Simulation summary

When Ti5Pd5Pt2 (C2/m) is calculated with r²SCAN, the energy above the convex hull is 100 meV per atom, the E_coh is 5.27 eV atom⁻¹, the density of states at the Fermi level is 0.76 per eV per atom, the band-structure Sommerfeld coefficient γ_band is 21.6 mJ/(mol K²), the density ρ is 10.44 g cm⁻³ and the DFT+SOC formation energy is -0.654 eV atom⁻¹.

We ran r²SCAN on SnVS2 (R-3m) and found that its energy above the convex hull is 104 meV per atom, its E_coh is 4.28 eV atom⁻¹, its density of states at the Fermi level is 0.49 per eV per atom, its band-structure Sommerfeld coefficient γ_band is 4.64 mJ/(mol K²), its density ρ is 4.70 g cm⁻³ and its DFT+SOC formation energy is -0.816 eV atom⁻¹.

When Nb2Rh (Fmmm) is calculated with PBEsol+DMFT, the γel is 7.977 mJ/(mol K²).

When HfCuIr2Co2Al2 (No. 115) is calculated with PBEsol+DMFT, the γel is 8.968 mJ/(mol K²).

We ran r²SCAN on ScRuIn2 (No. 63) and found that its energy above the convex hull is 66 meV per atom, its E_coh is 4.16 eV atom⁻¹, its density of states at the Fermi level is 0.41 per eV per atom, its band-structure Sommerfeld coefficient γ_band is 3.88 mJ/(mol K²) and its density ρ is 7.88 g cm⁻³.

When ZrTi2Ru (No. 123) is calculated with r²SCAN, the energy above the convex hull is 63 meV per atom, the E_coh is 5.71 eV atom⁻¹, the density of states at the Fermi level is 0.88 per eV per atom, the band-structure Sommerfeld coefficient γ_band is 8.32 mJ/(mol K²) and the density ρ is 6.99 g cm⁻³.

We ran PBEsol+DMFT on a (100)-oriented Ru3Co3Ni2Al4 surface (No. 10) (12.1 Å film) and found that its γel is 56.84 mJ/(mol K²).

When BaNiSn2Ge (I4mm) is calculated with r²SCAN, the energy above the convex hull is 48 meV per atom, the E_coh is 3.89 eV atom⁻¹, the density of states at the Fermi level is 0.34 per eV per atom, the band-structure Sommerfeld coefficient γ_band is 4.05 mJ/(mol K²), the density ρ is 7.09 g cm⁻³ and the DFT+SOC formation energy is -0.474 eV atom⁻¹.

When Au5Al3 (No. 123) is calculated with r²SCAN, the energy above the convex hull is 47 meV per atom, the E_coh is 3.79 eV atom⁻¹, the density of states at the Fermi level is 0.23 per eV per atom, the band-structure Sommerfeld coefficient γ_band is 4.24 mJ/(mol K²), the density ρ is 13.47 g cm⁻³ and the DFT+SOC formation energy is -0.329 eV atom⁻¹.

We ran PBEsol+DMFT on a (100)-oriented Ti4CO5 surface (No. 12) (6.1 Å film) and found that its γel is 5.55 mJ/(mol K²).

When LuNiGe (No. 62) is calculated with r²SCAN, the energy above the convex hull is 0.0 meV per atom, the E_coh is 5.12 eV atom⁻¹, the density of states at the Fermi level is 0.45 per eV per atom, the band-structure Sommerfeld coefficient γ_band is 3.21 mJ/(mol K²) and the density ρ is 10.22 g cm⁻³.

We ran r²SCAN on LaNiGe2 (No. 63) and found that its energy above the convex hull is 0.0 meV per atom, its E_coh is 4.90 eV atom⁻¹, its density of states at the Fermi level is 0.45 per eV per atom, its band-structure Sommerfeld coefficient γ_band is 4.24 mJ/(mol K²) and its density ρ is 7.36 g cm⁻³.

When ZrNb2ReS8 (P3m1) (+0.8% biaxial strain in the (0001) plane) is calculated with PBEsol+DMFT (remark: doubtful: the k-mesh, or the interpolation on it, may be too coarse), the γel is 22.55 mJ/(mol K²).

We ran r²SCAN on MgRh7 (No. 225) and found that its energy above the convex hull is 0.0 meV per atom, its E_coh is 5.12 eV atom⁻¹, its density of states at the Fermi level is 0.98 per eV per atom, its band-structure Sommerfeld coefficient γ_band is 18.48 mJ/(mol K²) and its density ρ is 11.15 g cm⁻³.

We ran r²SCAN on NbV4Cr5 (No. 123) and found that its energy above the convex hull is 84 meV per atom, its E_coh is 4.19 eV atom⁻¹, its density of states at the Fermi level is 0.97 per eV per atom, its band-structure Sommerfeld coefficient γ_band is 22.9 mJ/(mol K²) and its density ρ is 6.95 g cm⁻³.

When calcium copper selenite (CaCu(SeO3)2) (No. 15) is calculated with r²SCAN, the vibrational entropy S_vib at T = 50 K is 19 J/(mol K), the vibrational entropy S_vib at T = 100 K is 64 J/(mol K), the vibrational entropy S_vib at T = 200 K is 151 J/(mol K), the vibrational entropy S_vib at T = 298 K is 221 J/(mol K), the vibrational entropy S_vib at T = 600 K is 370 J/(mol K) and the vibrational entropy S_vib at T = 1000 K is 491 J/(mol K).